Simulation summary

- Cr3SnO8 [C2/m]: DFT-PBEsol cell volume (24 atoms) 240.3 Å³
- VW [Cmmm]: DFT-PBE unit-cell volume (4 atoms) 58.97 Å³
- NbSiAs [P4/nmm]: DFT (r2SCAN) volume of the conventional unit cell (Z = 2) 97.20 Å³
- CeYPdSe3 [Cmcm]: DFT (r2SCAN) unit cell volume (24 atoms) 561.8 Å³
- PbScO(BO3) [P21/m]: DFT (r2SCAN) unit cell volume (14 atoms) 180.5 Å³
- beta-BaZrP2O8: r2SCAN+D3(BJ) cell volume (12 atoms) 179.4 Å³
- ZnCuSb2 [Amm2]: DFT (r2SCAN) unit cell volume (8 atoms) 177.4 Å³, volume per atom 22.18 Å³
- Pd3AuCuSn [P3m1]: DFT-PBE unit-cell volume (Z = 1) 97.14 Å³
- HfNbSn [I4/mmm]: r2SCAN+SOC unit cell volume (Z = 4) 250.3 Å³
- SrCdGa [P-6m2]: DFT (r2SCAN) unit cell volume (3 atoms) 80.85 Å³, volume per atom 26.95 Å³
- MgPdCu [P4mm]: DFT (r2SCAN) unit cell volume 1115 Å³, number of formula units Z 26
- PbCuAsS3 [Pmn21]: r2SCAN-L unit-cell volume 557.3 Å³, number of atoms in the cell 24
- HfTaNbIr [F-43m]: optB88-vdW unit cell volume 279.2 Å³, number of atoms in the cell 16
- MnCoZrSi2 [I-4m2]: DFT (LDA) (remark: doubtful) unit cell volume (Z = 2) 132.4 Å³
- ScInO3 [P63/mmc]: PET-MAD-S 1.6 (machine-learned potential) cell volume V 129.5 Å³, number of atoms in the cell 10, volume per atom 12.95 Å³
- HfTi3CN3 [Pm-3m]: DFT (r2SCAN) unit cell volume 81.92 Å³, number of formula units Z 1
- In2PAs [C2/m]: GAM unit cell volume 190.1 Å³, number of formula units Z 2
- CuPS3 [P42/mnm]: SevenNet-l3i5 (machine-learned potential) unit cell volume 440.0 Å³, number of atoms in the cell 20
- NbPt3 [P21/m]: DFT (r2SCAN) cell volume 250.4 Å³, number of atoms in the cell 16
- ScCu2 [I4/mmm]: MS2 unit cell volume (Z = 2) 88.44 Å³
- Fe3Al [I4/mmm]: DFT-PBEsol cell volume V (16 atoms) 181.4 Å³
- fluorite-type MgH2: DFT-PBEsol unit cell volume (Z = 4) 105.3 Å³, volume per atom 8.772 Å³
- ZnAl2Te4 [I-4]: DFT (LDA) unit-cell volume (Z = 2) 403.6 Å³
- Sc4O4(OH)3F [Pm]: DFT (r2SCAN) unit cell volume (15 atoms) 182.1 Å³
- HfGe2TiO8 [C2/m]: DFT (r2SCAN) volume of the unit cell 249.7 Å³, number of formula units Z 2
- Sc3Zn5 [I4/mmm]: DFT (r2SCAN) cell volume (Z = 2) 272.3 Å³
- WO3 [P21/c]: r2SCAN+rVV10 conventional cell volume (16 atoms) 203.8 Å³
- Ru3Al2Si [Cmmm]: MS0 conventional cell volume 153.9 Å³, number of formula units Z 2, volume per atom 12.83 Å³
- Na7Sb6S13 [C2/m]: r2SCAN+rVV10 volume of the unit cell 1156 Å³, number of atoms in the cell 52
- BaWO3(TeO3) [R3]: PBE0 cell volume (hexagonal axes) 450.9 Å³, number of formula units Z 3, volume per atom 16.70 Å³
- Ga2SiTe [I-42d]: PET-OMAD-S (machine-learned potential) unit cell volume (16 atoms) 406.1 Å³
- ScTi2In [Ama2]: DFT (r2SCAN) unit-cell volume 321.8 Å³, number of formula units Z 4, volume per atom 20.11 Å³